Computed values

r²SCAN+rVV10 gives amorphous SiZnOx (Si:Zn = 65:35) (remark: a learned potential made the glass) a Cahill-Pohl minimum thermal conductivity at 300 K of 0.93 W m-1 K-1, a κ_min (Cahill-Pohl, high-T limit) of 1.0 W m-1 K-1, a longitudinal sound velocity v_l of 4.95 km s⁻¹ and a shear wave velocity of 2.92 km s⁻¹.
r2SCAN predicts that CrNiP2 (Pmc2_1) has an elastic stiffness constant C44 of 130 GPa, an elastic stiffness constant C55 of 118 GPa and an elastic stiffness constant C66 of 109 GPa.
HSE06 gives Sc3AlSe3S3 (R3) a ΔE_f of -1.72 eV/atom.
r²SCAN+rVV10 predicts that RbPbVS4 (P2_1/m) has a b-axis hole effective mass of 0.99 m₀, a hole effective mass at 21 degrees from the direction perpendicular to the bc plane of 1.8 m₀ and a m*_h (10° off [10−1]) of 3.8 m₀.